Simulation summary

Calculations on PtCOCl2 (space group No. 84) with r²SCAN+D4 yield a unit cell volume (20 atoms) of 433.0 Å³ and a volume per atom of 21.65 Å³. With DFT (r2SCAN), we obtain for La5Sn2 (space group C2/c) a volume of the unit cell (Z = 4) of 943.9 Å³. Calculations on Cu5In3 (space group No. 6) with DFT (r2SCAN) yield a volume of the unit cell of 125.7 Å³ and a number of formula units Z of 1. With DFT (LDA), we obtain for CoRu2Ni (space group No. 156) a unit cell volume of 47.17 Å³ and a number of atoms in the cell of 4. With PET-MAD-S 1.6 (machine-learned potential), we obtain for ordered ZnBr1.5I0.5 (space group No. 187) a volume of the unit cell (6 atoms) of 181.1 Å³. Calculations on NiAg2Cu2Al5 (space group No. 8) with hybrid DFT (HSE06) yield a volume of the unit cell of 301.9 Å³, a number of atoms in the cell of 20 and a volume per atom of 15.09 Å³. With DFT (LDA), we obtain for C (space group R-3m) a unit cell volume (hexagonal axes) of 106.4 Å³ and a number of atoms in the cell of 12. With DFT (LDA), we obtain for SrZnHf2O6 (space group No. 123) a conventional cell volume of 129.7 Å³ and a number of atoms in the cell of 10. Calculations on Ta3AgAu2 (space group No. 12) with PET-OMat-S (machine-learned potential) yield a cell volume V of 210.7 Å³ and a number of atoms in the cell of 12. Calculations on NaYZnN2 (space group I4mm) with DFT-PBE yield a unit-cell volume (10 atoms) of 155.0 Å³. With DFT (LDA), we obtain for Ga3BiSeTe5 (space group No. 8) a conventional cell volume of 582.0 Å³, a number of formula units Z of 2 and a volume per atom of 29.10 Å³. Calculations on Mn2FeIrAs2 (space group P-4m2) with DFT (r2SCAN) yield a volume of the unit cell of 92.10 Å³ and a number of formula units Z of 1. With DFT (r2SCAN), we obtain for MgGeN2 (space group I-42d) a volume of the conventional unit cell (Z = 4) of 187.6 Å³. With DFT-PBEsol, we obtain for GaAlAs2 (space group No. 156) a unit cell volume of 275.9 Å³ and a number of formula units Z of 3. With HSE12s, we obtain for TaAlB4 (space group No. 191) a cell volume V of 52.38 Å³ and a number of formula units Z of 1. Calculations on ordered Mg0.5Zn0.5O (space group No. 26) with rigid-ion Morse (force field) yield a cell volume V (8 atoms) of 94.79 Å³. Calculations on Sc4TiAl3 (space group No. 123) with DFT (r2SCAN) yield a unit cell volume of 158.7 Å³ and a number of formula units Z of 1. Calculations on MgLu3Rh3ZnCu (space group No. 6) with DFT-PBEsol yield a unit cell volume of 160.3 Å³ and a number of atoms in the cell of 9. With r²SCAN+SOC, we obtain for CuHgAl4 (space group P4/mmm) a unit cell volume (Z = 1) of 105.8 Å³ and a volume per atom of 17.63 Å³. Calculations on YMo5 (space group No. 11) with DFT (r2SCAN) yield a unit cell volume of 1307 Å³ and a number of atoms in the cell of 72. Calculations on NbPt3 (space group No. 221) with DFT (r2SCAN) yield a volume of the unit cell (Z = 1) of 62.75 Å³ and a volume per atom of 15.69 Å³. With MACE-MPA-0 (machine-learned potential), we obtain for Pt2Si (space group P-62m) a unit cell volume (Z = 3) of 133.3 Å³ and a volume per atom of 14.81 Å³. With DFT (r2SCAN), we obtain for Hf2TaN3 (space group No. 164) a cell volume of 67.44 Å³, a number of atoms in the cell of 6 and a volume per atom of 11.24 Å³. With BEEF-vdW, we obtain for YScCS (space group P-3m1) a unit cell volume (Z = 2) of 138.9 Å³.